DFT results

Crystal	Space group	Method	Reflectance dip wavelength [nm]	Reflectance at the local minimum of the reflection spectrum [%]
orthorhombic Ba₂Au₃Sn	Pmm2	DFT-r2SCAN	550	39
orthorhombic Fe₅Co₃	Cmmm	DFT-r2SCAN	520	51
Sr2Ag	I4/mcm	DFT-r2SCAN	510	55
orthorhombic TaZnAl₄	Pmmm	DFT-r2SCAN	670	60
orthorhombic MoSnSb	Fddd	DFT-r2SCAN	720	45
hexagonal Ca₂Pd₇Al₁₂	P6̄	DFT-r2SCAN	460	48
Sc6ZnSb2	P-62m	DFT-r2SCAN	460	35
CaNiRhGe2	I-4m2	DFT-r2SCAN	510	39
TaMoZn4	F-43m	DFT-r2SCAN	630	50
rhombohedral LaYBi₂	R3̄m	r²SCAN+rVV10	670	39
Zr3Ti3SiAs2	P-62m	DFT-r2SCAN	440	36
cubic Ti₆In₂C	Fm3̄m	DFT-r2SCAN	690	51
hexagonal BaRhCu	P6̄m2	DFT-r2SCAN	480	45
trigonal Cs₃Hg₂SnBr₉	P3̄m1	r²SCAN+rVV10	620	6
CaPt2Au3	P6/mmm	DFT-r2SCAN	460	49
tetragonal ordered Fe₃Ge₀.₅Si₀.₅	P4/mmm	DFT-r2SCAN	740	58